Pb4ZnS3Se2 (space group I4mm) by DFT-LDA => conventional cell volume (20 atoms) 480.2 Å³
Hf2TiNb3O9N3 (space group P21) by hybrid DFT (HSE06) => conventional cell volume (36 atoms) 376.9 Å³
LaPdIn (space group P-6m2) by AM05 => conventional cell volume 71.95 Å³, number of atoms in the cell 3
elemental bismuth (space group C2) by r2SCAN+rVV10 => conventional cell volume 777.0 Å³, number of atoms in the cell 22
Cu12In3Sn (space group P4/mmm) by DFT (PBEsol) => conventional cell volume (Z = 1) 218.3 Å³
Na4FeBi4As (space group I4/mmm) by DFT (PBE) => conventional cell volume 1080 Å³, number of atoms in the cell 40
HfNbO4 (space group P-4m2) by MACE-MPA-0 (machine-learned potential) => conventional cell volume (Z = 1) 66.34 Å³
TmMn6Si6 (space group P6/mmm) by DFT (r2SCAN) => conventional cell volume (13 atoms) 172.5 Å³, volume per atom 13.27 Å³
Ga2Al3N5 (space group Imm2) by DFT (PBEsol) => conventional cell volume 216.5 Å³, number of formula units Z 2, volume per atom 10.83 Å³
Ca3Ag2F8 (space group P2/m) by DFT (r2SCAN) => conventional cell volume (Z = 1) 235.3 Å³, volume per atom 18.10 Å³
Li3GeS2 (space group P-3m1) by DFT (r2SCAN) => conventional cell volume 640.1 Å³, number of formula units Z 6
HfZr5Ga2O2 (space group Amm2) by hybrid DFT (HSE06) => conventional cell volume 334.6 Å³, number of formula units Z 2, volume per atom 16.73 Å³
CdZn5Te6 (space group P3m1) by DFT-LDA => conventional cell volume 334.7 Å³, number of formula units Z 1, volume per atom 27.89 Å³
Cd3Sn3Se4Te2 (space group C2/m) by DFT (PBEsol) => conventional cell volume 621.6 Å³, number of formula units Z 2
Ni3Zn3Ga2 (space group Pmmm) by vdW-DF3-opt1 => conventional cell volume 98.47 Å³, number of atoms in the cell 8
MgSi5 (space group P-6m2) by PBEsol+D3 => conventional cell volume (Z = 1) 88.77 Å³, volume per atom 14.80 Å³